Calculated properties

compound  space group  functional  remark  result
Y2In5Ge  Pmmm  r²SCAN  -  interband contribution to ε2 at 3 eV 10; interband contribution to ε2 at 5 eV 6.7
C14H10Li2O6  P2_1/c  r2SCAN+rVV10 shifted to the HSE06 gap  -  static refractive index n(0) 1.99; electronic part of the relative permittivity (εel) 3.96; n at 589 nm 2.35; long-wavelength Δn 0.189; optical anisotropy Δn (589 nm) 0.526; photon energy at which the direct absorption coefficient reaches 1 μm⁻¹ 1.90 eV
ZnxCd1−xSe (x = 0.4375)/Zn0.625Cd0.3125Mg0.0625Se heterostructure, pseudomorphic on InP(001)  -  HSE06 with spin–orbit coupling  -  CBO (Zn0.625Cd0.3125Mg0.0625Se relative to Zn0.4375Cd0.5625Se) 0.228 eV; VBO (Zn0.4375Cd0.5625Se relative to Zn0.625Cd0.3125Mg0.0625Se) 0.00378 eV; calculated bandgap of Zn0.4375Cd0.5625Se 1.68 eV; calculated bandgap of Zn0.625Cd0.3125Mg0.0625Se 1.92 eV
HfTaFe4  F-43m  r²SCAN  -  mean atomic volume 13.9 A^3/atom
Mg4Rh2Ag  R-3m  r²SCAN  -  G-modulus 33.9 GPa; Young's modulus 89.4 GPa; ν 0.32; D_calc 5.60 g/cm³; bulk modulus −V(∂P/∂V) 80.6 GPa; elastic anisotropy (universal index) 0.11
RbSr3Br7  C2/m  r2SCAN+rVV10  -  average Bader volume per Rb atom 31.6 Å³; average Bader volume per Sr atom 19.5 Å³; average Bader volume per Br atom 41.8 Å³
Fm-3m RbBr(100) covered by P6_3/mmc MgMoN2(0001)  -  r2SCAN+rVV10 with HSE06 band edges  -  VBO (MgMoN2 relative to RbBr) 5.63 eV; CBO (MgMoN2 relative to RbBr) 1.55 eV
ordered Hf0.5Zr0.5O2  P2_1  r²SCAN  signs depend on the cell's orientation  piezoelectric stress coefficient e14 0.01 C/m2; piezoelectric stress coefficient e16 0.69 C/m2; piezoelectric stress coefficient e21 -1.67 C/m2; piezoelectric stress coefficient e22 -1.39 C/m2; piezoelectric stress coefficient e23 -1.87 C/m2; piezoelectric stress coefficient e25 0.07 C/m2